tetragonal zircon BiVO4 (space group I41/amd, tetragonal) | DFT (PBE) | B0: 108 GPa; vs expt.: BiVO4 (C2/c): bulk modulus = 150 GPa
K2SrCu(NO2)6 (space group Fmmm, orthorhombic) | DFT (r2SCAN) | electron effective mass along a: 20 mₑ